DFT results

Cs<sub>2</sub>MnO<sub>3</sub> [C2/c]
functional: r2SCAN+U
unit cell volume: 474.2 Å³
number of formula units Z: 4

Cd<sub>7</sub>S<sub>6</sub>Se [R3m]
functional: DFT-LDA
conventional cell volume (hexagonal axes, 42 atoms): 1043 Å³